We ran DFT-r2SCAN on LuNi4P2 (space group P42/mnm) and found that its stiffness coefficient c11 is 267 GPa, its stiffness coefficient c12 is 135 GPa, its stiffness coefficient c13 is 149 GPa, its stiffness coefficient c33 is 301 GPa, its stiffness coefficient c44 is 102 GPa and its stiffness coefficient c66 is 91.4 GPa.
We ran DFT-r2SCAN on Sc2Ga3Al (space group Fmmm) and found that its stiffness coefficient c11 is 114 GPa, its stiffness coefficient c12 is 58.4 GPa, its stiffness coefficient c13 is 60.2 GPa, its stiffness coefficient c22 is 175 GPa, its stiffness coefficient c23 is 58.3 GPa and its stiffness coefficient c33 is 185 GPa.
We ran DFT-r2SCAN on Zr4Ga2CN (space group P-3m1) and found that its stiffness coefficient c11 is 273 GPa, its stiffness coefficient c12 is 75.8 GPa, its stiffness coefficient c13 is 89.2 GPa, its stiffness coefficient c33 is 246 GPa, its stiffness coefficient c44 is 103 GPa and its stiffness coefficient c14 is 0.6 GPa.
When Cs2V2O6·H2O (space group Pbcm) is calculated with DFT-r2SCAN, the stiffness coefficient c11 is 28.9 GPa, the stiffness coefficient c12 is 17.3 GPa, the stiffness coefficient c13 is 18.9 GPa, the stiffness coefficient c22 is 31.1 GPa, the stiffness coefficient c23 is 15.5 GPa and the stiffness coefficient c33 is 48.2 GPa.
We ran DFT-r2SCAN on NaYP2O7 (space group P21) and found that its stiffness coefficient c46 is -1.3 GPa.
We ran DFT-r2SCAN on Mg2RhB6 (space group Pbam) and found that its stiffness coefficient c11 is 478 GPa, its stiffness coefficient c12 is 96.9 GPa, its stiffness coefficient c13 is 65.1 GPa, its stiffness coefficient c22 is 453 GPa, its stiffness coefficient c23 is 63.7 GPa and its stiffness coefficient c33 is 370 GPa.
We ran DFT-r2SCAN on TiMo5 (space group C2/m) and found that its stiffness coefficient c11 is 360 GPa, its stiffness coefficient c12 is 202 GPa, its stiffness coefficient c13 is 167 GPa, its stiffness coefficient c22 is 377 GPa, its stiffness coefficient c23 is 155 GPa and its stiffness coefficient c33 is 410 GPa.
When C10H8N2O (space group P-1) is calculated with r2SCAN+rVV10, the stiffness coefficient c24 is -4.0 GPa, the stiffness coefficient c25 is 0.3 GPa, the stiffness coefficient c26 is 2.5 GPa, the stiffness coefficient c34 is 0.8 GPa, the stiffness coefficient c35 is 2.3 GPa and the stiffness coefficient c36 is 1.4 GPa.
We ran DFT-r2SCAN on Ag2CdSiSe2S2 (space group C2) and found that its stiffness coefficient c11 is 74.5 GPa, its stiffness coefficient c12 is 48.5 GPa, its stiffness coefficient c13 is 44.6 GPa, its stiffness coefficient c22 is 69.5 GPa, its stiffness coefficient c23 is 50.6 GPa and its stiffness coefficient c33 is 77.1 GPa.
When InAl2Sb3 (space group Cc) is calculated with r2SCAN+rVV10, the stiffness coefficient c46 is -8.2 GPa.
When La2AgAlS5 (space group Cmc21) is calculated with DFT-r2SCAN, the stiffness coefficient c11 is 147 GPa, the stiffness coefficient c12 is 50.6 GPa, the stiffness coefficient c13 is 49.9 GPa, the stiffness coefficient c22 is 77.0 GPa, the stiffness coefficient c23 is 48.8 GPa and the stiffness coefficient c33 is 96.6 GPa.
When NbNi3Pt4 (space group I4/mmm) is calculated with DFT-r2SCAN, the stiffness coefficient c11 is 339 GPa, the stiffness coefficient c12 is 193 GPa, the stiffness coefficient c13 is 184 GPa, the stiffness coefficient c33 is 320 GPa, the stiffness coefficient c44 is 118 GPa and the stiffness coefficient c66 is 144 GPa.